Calculated properties

| Formula | Symmetry | Method | Result |
|---|---|---|---|
| hexagonal ScCr$_2$B$_6$ | No. 191 | GGA-PBEsol | cell volume V (Z = 2) 146.1 Å³; volume per atom 8.116 Å³ |
| HgZnO2 | C2 | GGA-PBEsol | cell volume V 115.0 Å³; number of atoms in the cell 8 |
| ErMo6S8 | R-3 | r²SCAN | cell volume V (hexagonal axes, Z = 3) 812.2 Å³; volume per atom 18.05 Å³ |
| Sr2IrGe | R3m | r²SCAN | cell volume V (hexagonal axes, 12 atoms) 394.8 Å³; volume per atom 32.90 Å³ |